Rb6PAs [#187] was studied in PET-OMAD-S (machine-learned potential), where its unit cell volume equals 323.5 Å³ and its number of formula units Z equals 1. Within DFT-PBEsol, In2NAs [#115] is found to have a unit cell volume (4 atoms) of 84.56 Å³.